Calculated properties

r²SCAN, harmonic gives rhombohedral Cd3Cu2P10 (#160) a ratio of the lowest phonon gap's upper edge to its lower (1 if there is no gap) by r2SCAN of 1.1, a zero-point energy by r2SCAN of 46.6 meV per atom and a vibrational entropy at 298 K by r2SCAN of 408 J/(mol K). r²SCAN gives monoclinic Y4GeAs2S (#10) an energy above hull of 14 meV/atom, a cohesive energy of 5.39 eV/atom, a states at Fermi level of 0.12 per eV per atom, an unenhanced Sommerfeld coefficient of 2.16 mJ/(mol K²) and a density of 5.25 g/cm³. r²SCAN+rVV10 predicts that hexagonal GaMnLa3Se7 (#173) has a vibrational entropy (50 K) of 65 J/(mol K), a vibrational entropy (100 K) of 185 J/(mol K), a vibrational entropy (200 K) of 359 J/(mol K), a vibrational entropy (298 K) of 472 J/(mol K), a vibrational entropy (600 K) of 677 J/(mol K) and a vibrational entropy (1000 K) of 829 J/(mol K). r²SCAN+rVV10 predicts that orthorhombic CeTe2Se (#63) has an energy above hull of 8 meV/atom, a cohesive energy of 4.36 eV/atom, a states at Fermi level of 0.27 per eV per atom, an unenhanced Sommerfeld coefficient of 2.52 mJ/(mol K²), a density of 6.73 g/cm³ and a formation energy with spin-orbit coupling of -1.353 eV/atom. r²SCAN gives cubic PdCo4Zr (#216) an energy above hull of 64 meV/atom, a cohesive energy of 5.01 eV/atom, a states at Fermi level of 1.04 per eV per atom, an unenhanced Sommerfeld coefficient of 14.70 mJ/(mol K²) and a density of 9.14 g/cm³. r²SCAN, harmonic predicts that tetragonal tricadmium silicate (Cd3SiO5) (#129) has a ratio of the lowest phonon gap's upper edge to its lower (1 if there is no gap) by r2SCAN of 1.49, a zero-point energy by r2SCAN of 65.0 meV per atom and a vibrational entropy at 298 K by r2SCAN of 212.4 J/(mol K). r²SCAN gives tetragonal Ir3NbHf4 (#139) an energy above hull of 40 meV/atom, a cohesive energy of 7.46 eV/atom, a states at Fermi level of 0.42 per eV per atom, an unenhanced Sommerfeld coefficient of 7.84 mJ/(mol K²), a density of 16.27 g/cm³ and a formation energy with spin-orbit coupling of -0.805 eV/atom. r²SCAN predicts that triclinic Ni4Mn2Zr3 (#2) has an energy above hull of 33 meV/atom, a cohesive energy of 5.02 eV/atom, a states at Fermi level of 0.82 per eV per atom, an unenhanced Sommerfeld coefficient of 17.37 mJ/(mol K²) and a density of 7.78 g/cm³. r²SCAN gives monoclinic SRO (SrRuO3) (#12) an isochoric heat capacity (50 K) of 13.5 J/(mol K), an isochoric heat capacity (100 K) of 37.0 J/(mol K), an isochoric heat capacity (200 K) of 75.5 J/(mol K), an isochoric heat capacity (298 K) of 96.0 J/(mol K), an isochoric heat capacity (600 K) of 116.0 J/(mol K) and an isochoric heat capacity (1000 K) of 121.5 J/(mol K). PBEsol+DMFT predicts that a full-Heusler Co2TiGe(110) slab (8.2 Å film) has an electronic heat capacity coefficient γ of 13.432 mJ/(mol K²). r²SCAN+rVV10 gives hexagonal cesium magnesium trichloride (CsMgCl3) (#194) a vibrational entropy (50 K) of 30.5 J/(mol K), a vibrational entropy (100 K) of 75.0 J/(mol K), a vibrational entropy (200 K) of 142.5 J/(mol K), a vibrational entropy (298 K) of 188.0 J/(mol K), a vibrational entropy (600 K) of 272.5 J/(mol K) and a vibrational entropy (1000 K) of 335.5 J/(mol K). PBEsol+DMFT gives β-molybdenum digermanide (MoGe2) (-2.4% biaxial strain in the (100) plane) an electronic heat capacity coefficient γ of 1.134 mJ/(mol K²). PBEsol+DMFT predicts that hexagonal PtCo3 (#187) has an electronic heat capacity coefficient γ of 81.64 mJ/(mol K²). r²SCAN gives orthorhombic AlZn3Y2 (#69) an energy above hull of 8 meV/atom, a cohesive energy of 3.19 eV/atom, a states at Fermi level of 0.53 per eV per atom, an unenhanced Sommerfeld coefficient of 7.56 mJ/(mol K²) and a density of 5.45 g/cm³. PBEsol+DMFT predicts that orthorhombic PbNi4La (#65) has an electronic heat capacity coefficient γ of 17.856 mJ/(mol K²). r²SCAN predicts that tetragonal AgSrO2 (#123) has an entropy at 298.15 K of 114.64 J/(mol K).